{"formula": "iridium platinum silicide (IrPtSi2)", "sg": "Pmc21", "xc": "r²SCAN+rVV10", "volume of the conventional unit cell [Å³]": 116.2, "number of atoms in the cell": 8}
{"formula": "mercury zinc telluride (HgZnTe2)", "sg": "P-4m2", "xc": "r²SCAN+rVV10", "volume of the conventional unit cell [Å³]": 125.0, "number of formula units Z": 1}
{"formula": "Lu-Sc-Ru-Al compound LuSc5Ru4Al2", "sg": "I4/mmm", "xc": "PBEsol", "volume of the conventional unit cell (Z = 2) [Å³]": 414.3}
{"formula": "Na2TeBr4I2", "sg": "I4/m", "xc": "HSE06", "volume of the conventional unit cell [Å³]": 688.8, "number of formula units Z": 2}
{"formula": "manganese iron antimonide (MnFeSb)", "sg": "P4/nmm", "xc": "PBEsol", "volume of the conventional unit cell [Å³]": 92.01, "number of formula units Z": 2}
{"formula": "strontium lanthanum iron oxide (SrLa2Fe2O7)", "sg": "I4mm", "xc": "r²SCAN+U", "volume of the conventional unit cell (Z = 2) [Å³]": 311.0, "volume per atom [Å³]": 12.96}
{"formula": "Ti-Mn-Be-Os compound Ti8Mn4BeOs3", "sg": "Pm-3m", "xc": "PBE", "volume of the conventional unit cell (16 atoms) [Å³]": 222.1}
{"formula": "sodium lutetium tungsten oxide (Na5LuW4O16)", "sg": "C2/m", "xc": "r2SCAN", "volume of the conventional unit cell (Z = 2) [Å³]": 754.5}
{"formula": "ZrGe2SiO8", "sg": "C2/m", "xc": "SevenNet-0+D3(BJ) (machine-learned potential)", "volume of the conventional unit cell [Å³]": 237.8, "number of atoms in the cell": 24}
{"formula": "ZnTa2O6", "sg": "P42/mnm", "xc": "B3LYP", "volume of the conventional unit cell (18 atoms) [Å³]": 212.0}
{"formula": "potassium manganese chloride (K5MnCl8)", "sg": "Cmmm", "xc": "r²SCAN+U+rVV10", "volume of the conventional unit cell (28 atoms) [Å³]": 925.1, "volume per atom [Å³]": 33.04}
{"formula": "strontium nickel gallium silicide (Sr2NiGa5Si)", "sg": "P63/mmc", "xc": "r2SCAN", "volume of the conventional unit cell [Å³]": 385.6, "number of atoms in the cell": 18, "volume per atom [Å³]": 21.42}
{"formula": "Zn2GaSbN4", "sg": "I-4", "xc": "PBEsol", "volume of the conventional unit cell (16 atoms) [Å³]": 198.1}
{"formula": "barium copper selenide (BaCu2Se2)", "sg": "I4/mmm", "xc": "PW91", "volume of the conventional unit cell (10 atoms) [Å³]": 221.1, "volume per atom [Å³]": 22.11}
{"formula": "lead chloride", "sg": "Fm-3m", "xc": "SevenNet-0 (machine-learned potential)", "volume of the conventional unit cell (12 atoms) [Å³]": 354.5}
{"formula": "Ba2Sr2HfSnS8", "sg": "Pm", "xc": "r2SCAN", "volume of the conventional unit cell (14 atoms) [Å³]": 405.9}